DFT results

KPtAgH6 in P312 by r2SCAN => number of electrons in occupied 3p states per K atom 6.0, K 3p-band center vs. VBM (occupied states) -13.45 eV, number of electrons in occupied 5d states per Pt atom 8.8, Pt 5d-band center vs. VBM (occupied states) -3.52 eV, number of electrons in occupied 4d states per Ag atom 9.9, Ag 4d-band center vs. VBM (occupied states) -2.97 eV
Y<sub>0.208</sub>Lu<sub>1.792</sub>O<sub>3</sub> in No. 206, randomly mixed alloy by r2SCAN => formation energy from the elements -3.86 eV per atom
orthorhombic La<sub>3</sub>In<sub>2</sub> in No. 71 by r2SCAN => bulk modulus 44 GPa
trigonal Ba<sub>3</sub>HfSn<sub>2</sub>O<sub>9</sub> in No. 164, n-type carriers by r²SCAN with spin–orbit coupling => Seebeck coefficient S at T = 600 K and doping concentration 1e+18 cm⁻³ -438 μV/K, Seebeck coefficient S at T = 600 K and doping concentration 1e+19 cm⁻³ -245 μV/K, Seebeck coefficient S at T = 600 K and doping concentration 1e+20 cm⁻³ -89 μV/K
zinc-blende MgSe in F-43m, +2.25% biaxial strain in the (111) plane by QSGW => calculated direct band gap 4.688 eV [experimental value: unstrained MgSe (zinc blende, F-43m): band gap 4.05 eV (300 K)]
cubic MgHfNiIr in No. 216 by r2SCAN (remark: metallic, and in good metals electrons carry most of the heat) => K/G 3.39, longitudinal elastic wave velocity (v<sub>l</sub>) 4.37 km/s, transverse sound velocity 2.01 km/s, average sound velocity 2.27 km/s, Debye characteristic temperature 271 K, theoretical minimum κ<sub>L</sub> 0.75 W/(m K)
Y2Pt4Ga3Si in P-4m2 by r2SCAN => shortest Pt–Ga distance 2.45 Å, shortest Pt–Si distance 2.47 Å, shortest Y–Pt distance 3.16 Å
hexagonal CuF<sub>3</sub> in No. 182 by r2SCAN => Cu-projected mean phonon frequency 279 1/cm, F-projected mean phonon frequency 329 1/cm
monoclinic CaFeO<sub>3</sub> (010) in No. 14, top layer 2 O, then Ca by r2SCAN => perpendicular relaxation of the outermost oxygen atoms away from the slab's central plane -0.18 Å
hexagonal La<sub>2</sub>Pd<sub>2</sub>SbP in No. 187 by r2SCAN => size of the Sb NMR quadrupolar coupling C<sub>Q</sub> 61.9 MHz, highest NQR transition frequency for Sb 18.6 MHz, principal EFG component V<sub>zz</sub> at the P site -5.10 ×10²¹ V/m², EFG asymmetry (P) 0.00
triclinic Ba<sub>2</sub>CmMoO<sub>6</sub> in No. 2 by r²SCAN+U => energy above hull (E<sub>hull</sub>) 0.0 meV/atom, D<sub>calc</sub> 7.67 g/cc, M<sub>tot</sub> 0.00 μB per formula unit, ΔH<sub>f</sub> (incl. SOC) -2.966 eV per atom
trigonal Ni<sub>2</sub>PdF<sub>6</sub> in No. 162, at 600 K by r²SCAN+U => median free path ℓ of the phonons that carry heat 17 nm, median v<sub>g</sub> of heat-carrying phonons 2.5 km/s, median relaxation time of heat-carrying phonons 5.7 ps
tetragonal SnPbTi<sub>2</sub>O<sub>6</sub> in No. 107 by r2SCAN (remark: doubtful: two programs disagree under PBEsol) => average linear thermal expansion coefficient at 300 K 7.955 ppm/K, Grüneisen parameter at 300 K 0.469
Sc2Pd2Ga3 in C2/m by r2SCAN => plasma energy 4.02 eV, rms band velocity at the Fermi level 4.41 ×10⁵ m/s, ρ<sub>0λ</sub> product 15.5 ×10⁻¹⁶ Ω m², minimum plasma frequency 2.90 eV, ω<sub>p</sub>,max 4.51 eV, resistivity × MFP along the best axis 11.7 ×10⁻¹⁶ Ω m²
rhombohedral Tl<sub>2</sub>BiInBr<sub>6</sub> in No. 146 by r²SCAN+rVV10 => energy above hull (E<sub>hull</sub>) 83 meV/atom, atomization energy per atom 2.71 eV per atom, D<sub>calc</sub> 5.68 g/cc, ΔH<sub>f</sub> (incl. SOC) -0.757 eV per atom
triclinic Ge<sub>2</sub>SSe<sub>3</sub> in No. 2 by rev-vdW-DF2 => formation energy from the elements -0.16 eV per atom
cubic Cr<sub>3</sub>Si in No. 223 by r2SCAN => lowest optical phonon frequency at Γ (imaginary shown as negative) 221.7 1/cm
B1 SrTe, at 600 K by r²SCAN+rVV10 => lattice component of thermal conductivity (κ<sub>l</sub>) 4.9 W/(m K), lattice thermal conductivity without isotope scattering 4.9 W/(m K), phonon thermal conductivity κ<sub>ph</sub> in grains of size 100 nm 3.8 W/(m K), phonon thermal diffusivity 4.4 mm²/s, isochoric volumetric heat capacity 1.11 MJ/(m³ K), heat-capacity-weighted mean anharmonic linewidth relative to frequency (%) 2.2
Au(BF4)F in P4/n by HSE06 => maximum absolute local magnetic moment on Au (atomic-sphere integration) 0.53 μ_B
monoclinic Ni<sub>3</sub>Pt<sub>2</sub>Cu<sub>2</sub> in No. 12 by r2SCAN => number of electrons in occupied 3d states per Ni atom 8.8, band center ε_3d − E<sub>F</sub> of occupied Ni states -1.88 eV, number of electrons in occupied 5d states per Pt atom 9.1, band center ε_5d − E<sub>F</sub> of occupied Pt states -3.72 eV, number of electrons in occupied 3d states per Cu atom 9.7, band center ε_3d − E<sub>F</sub> of occupied Cu states -2.78 eV
tetragonal Na<sub>2</sub>NdHoO<sub>4</sub> in No. 119 by r²SCAN shifted to the HSE06 gap (remark: 4f levels left out) => direct absorption edge (α = 1 μm⁻¹) 5.39 eV, calculated blueshift of the absorption onset from the bandgap 0.10 eV, direct absorption edge (α = 10 μm⁻¹) 6.11 eV, direct absorption coefficient at 589 nm 0.00 per μm, η<sub>max</sub> of an ideal 0.5 μm thick solar cell (direct transitions only) 0.0 %
tetragonal CsKCa<sub>2</sub>Bi<sub>2</sub> in No. 99 by PBEsol => Debye temperature derived from elastic moduli 131.5 K
TaMoCo2 in Pmmm by PBEsol => formation energy from the elements -0.06 eV per atom
monoclinic InCrF<sub>4</sub> in No. 12 by r²SCAN+U+rVV10 => number of electrons in occupied 5s states per In atom 1.7, In 5s-band center vs. VBM (occupied states) -2.44 eV, number of electrons in occupied 5p states per In atom 0.6, In 5p-band center vs. VBM (occupied states) -4.08 eV, number of electrons in occupied 3d states per Cr atom 3.9, Cr 3d-band center vs. VBM (occupied states) -4.57 eV
monoclinic Mn<sub>2</sub>CrSe<sub>3</sub>S in No. 8, at 600 K by r2SCAN => size of cubic forces relative to harmonic forces in per cent for classical thermal motion 29, percentage share of four-phonon interactions in the scattering of heat-conducting phonons 11, off-diagonal contribution to lattice thermal conductivity in percent 23
tetragonal PdHgIn<sub>4</sub> in No. 123 by r2SCAN => lowest optical phonon frequency at Γ (imaginary shown as negative) 52.14 1/cm
monoclinic KCrGeS<sub>3</sub> in No. 11 by r2SCAN => Curie temperature 59 K, MFA critical temperature T<sub>c</sub> 179 K, asymptotic Curie temperature 179 K, magnon energy bandwidth 48 meV
triclinic C<sub>19</sub>H<sub>15</sub>BBrNO<sub>2</sub> in No. 2 by r²SCAN+rVV10 => density-of-states mass of conduction electrons 6.7 m_0, N<sub>c</sub> at 300 K 4.3e+20 cm^-3, energy separation to the next conduction band 0.40 eV, m<sub>h</sub> 14 m_0, effective hole mass for density of states calculations 8.4 m_0, effective density of states in the valence band at 300 K 6.1e+20 cm^-3
C19H16N4O in Cc by r²SCAN+rVV10 => splitting of the top two valence bands 0.01 eV
FeRu4ZnGa2 in P4/mmm by r2SCAN => number of electrons in occupied 4s states per Ga atom 1.1, band center ε_4s − E<sub>F</sub> of occupied Ga states -7.34 eV, number of electrons in occupied 4p states per Ga atom 2.3, band center ε_4p − E<sub>F</sub> of occupied Ga states -3.73 eV
CaCu2O4 in I41/a, Fe on Cu's site, in equilibrium with the phases into which the crystal would decompose by r²SCAN with HSE06 band edges => formation energy at the VBM for charge state +1 -1.13 eV, formation energy at the VBM for charge state 0 0.49 eV
orthorhombic TiOF<sub>2</sub> in No. 20 by r2SCAN (remark: signs depend on the cell's orientation) => d14 coefficient for second-harmonic generation -0.30 pm/V